{"compound": "B4P3Sb", "space_group": "Amm2, no. 38", "method": "PBEsol", "lowest q = 0 optical phonon frequency ν_opt (minus sign if imaginary) [cm⁻¹]": 128.2, "κl,avg (300 K) [W m-1 K-1]": 162.8, "average lattice thermal conductivity of the isotopically pure crystal at room temperature [W m-1 K-1]": 185.2}
{"compound": "C2H7N7O", "space_group": "P21/c", "method": "r2SCAN with spin–orbit coupling", "magnitude of the valence-band spin splitting [meV]": 0.00, "valence-band linear Rashba/Dresselhaus spin-splitting coefficient [eV Å]": 0.00, "spin-orbit-induced spin splitting in the conduction band [meV]": 0.00, "conduction-band spin-splitting coefficient α [eV Å]": 0.00}
{"compound": "tetragonal CuZr2", "system": "(101) surface, terminated by a half-occupied layer of Cu over Zr", "method": "r2SCAN", "WF [eV]": 3.72}
{"compound": "ordered chalcopyrite SnZnP2", "system": "phosphorus vacancy defect", "method": "HSE06", "transition level ε(+/0) measured from the VBM [eV]": 0.59, "transition level ε(+/0) measured down from the CBM [eV]": 1.09, "transition level ε(0/-) measured from the VBM [eV]": 0.97, "transition level ε(0/-) measured down from the CBM [eV]": 0.70}
{"compound": "GaMg2Li", "space_group": "Fm-3m, no. 225", "system": "free holes", "method": "r2SCAN with spin–orbit coupling", "remark": "The undoped crystal's own electrons and holes change the coefficient by 10 μV/K or more up to 10²¹ per cm³ at 300 K, up to 10²¹ at 600 K and up to 10²¹ at 900 K, and the second set's often at heavier doping and lower temperature too. Those values, of which some even have their sign reversed, hang on the overlap, and on giving electrons and holes the same relaxation time. r2SCAN can close a real gap. HSE06 gives these bands no gap", "Seebeck coefficient (1e+18 cm⁻³ doping, 900 K) [uV/K]": -3, "Seebeck coefficient (1e+19 cm⁻³ doping, 900 K) [uV/K]": -2, "Seebeck coefficient (1e+20 cm⁻³ doping, 900 K) [uV/K]": -1, "Seebeck coefficient (1e+21 cm⁻³ doping, 900 K) [uV/K]": 8}
{"compound": "L12-ordered Pt3Co", "system": "substitutional titanium impurity at the cobalt site, x_Ti = 11.1%", "method": "r2SCAN", "average DOS within approximately ±0.4 eV of the Fermi level [states/eV per atom]": 0.781, "spin polarisation in the vicinity of the Fermi level [%]": -14.57, "cell spin magnetic moment [μB]": 23.75, "max. atomic spin moment ms [μB]": 2.240}
{"compound": "AlAu6Y", "space_group": "C2/m, no. 12", "method": "r2SCAN", "remark": "metallic, and in good metals electrons carry most of the heat", "B/G": 5.47, "speed of longitudinal sound waves [km s⁻¹]": 3.23, "shear-wave speed cs [km s⁻¹]": 1.24, "average speed of sound [km s⁻¹]": 1.41, "Debye temperature [K]": 159, "minimum lattice contribution to the thermal conductivity [W m-1 K-1]": 0.46}
{"compound": "TiN(100)/KAs(001)", "method": "r2SCAN+rVV10 with HSE06 band edges", "remark": "this method failed a lab check: a barrier's change between two metals on one substrate", "ΦBn [eV]": 0.364, "ΦBp [eV]": 0.982}
{"compound": "BaAgLiF6", "space_group": "P312, no. 149", "method": "r2SCAN", "volume [Å3/atom]": 15.7}
{"compound": "BaCuAg", "space_group": "Amm2", "method": "RPA@r2SCAN", "mixing energy relative to BaAg2 and BaCu2 in the P6/mmm structure [meV per atom]": 9.134}
{"compound": "VLuO3 perovskite", "method": "r2SCAN+U", "magnetic moment per atom [μB per atom]": 0.40}
{"compound": "Cu2CrSe4", "space_group": "I-42m", "method": "r2SCAN+rVV10", "B/G": 1.66, "speed of longitudinal sound waves [km s⁻¹]": 3.26, "shear-wave speed cs [km s⁻¹]": 1.88, "average speed of sound [km s⁻¹]": 2.09, "Debye temperature [K]": 223, "minimum lattice contribution to the thermal conductivity [W m-1 K-1]": 0.50}
{"compound": "WFeSr2O6", "space_group": "Fm-3m, no. 225", "method": "PET-OMat-S (machine-learned potential)", "lowest q = 0 optical phonon frequency ν_opt (minus sign if imaginary) [cm⁻¹]": -116.7}
{"compound": "AlFeBiLaO6", "space_group": "R3, no. 146", "method": "r2SCAN", "remark": "not the ground state", "ΔEf [eV per atom]": -2.50}
{"compound": "AgPt3Ti8", "space_group": "P4/mmm, no. 123", "method": "r2SCAN", "L* value": 83, "CIE a*": -1, "b* coordinate in CIELAB colour space": 5, "CIELAB chroma": 5}
{"compound": "InBa2N", "space_group": "Cmcm, no. 63", "method": "r2SCAN+rVV10", "interband imaginary permittivity ε″ at 3 eV": 7.7, "interband imaginary permittivity ε″ at 5 eV": 2.9}